DFT results

the hafnium zirconium nickel silicide HfZrNi2Si2 (space group P21/m, No. 11) (without spin polarization) was studied in PBE, where its density equals 8.24 g/cc, its cohesive energy per atom equals 6.11 eV atom⁻¹ and its density of states at the Fermi level equals 0.17 per eV per atom. the potassium yttrium copper phosphide KYCu2P2 (space group P63/mmc, No. 194) was studied in HSE06, where its density equals 4.31 g/cc. Within r²SCAN, Li7BaZn intermetallic (space group P4/mmm, No. 123) is found to have a density of 1.88 g/cc, a signed distance to the hull of all other phases (positive above) of 41 meV atom⁻¹, a cohesive energy per atom of 1.62 eV atom⁻¹ and a density of states at the Fermi level of 0.53 per eV per atom. the sodium titanium sulfide NaTi2S4 (space group R3m, No. 160) was studied in vdW-DF-cx, where its density equals 3.20 g/cc, its signed distance to the hull of all other phases (positive above) equals 41 meV atom⁻¹ and its density of states at the Fermi level equals 0.50 per eV per atom.